Calculations on P_Se (next to 2 Sc and 4 Y) in tetragonal yttrium scandium selenide (YScSe2) (space group P4/mmm, #123) (1 in every 16 substituted) with DFT (r2SCAN) yield a length of lattice vector a of 3.979 Å, a lattice parameter c of 5.636 Å, an average bond length at the dopant site (6 nearest neighbors) of 2.663 Å and a relative change in mean atomic volume of -0.136 %. Calculations on Sc5PSe4 (space group I4/m) with DFT (r2SCAN) yield a length of lattice vector a of 8.635 Å, a lattice parameter c of 5.428 Å, a density ρ of 4.691 g/cc, an average distance from each atom to its closest neighbor of 2.622 Å, a shortest P nearest-neighbour distance of 2.523 Å and a maximum distance from P to its first-shell neighbors of 2.714 Å.